Calculated properties

According to rSCAN, Cd₂SeTe (P-4m2) (remark: doubtful: it includes the strain energy of another functional's geometry) has an energy relative to the Pmn21 structure of 4.25 meV/atom.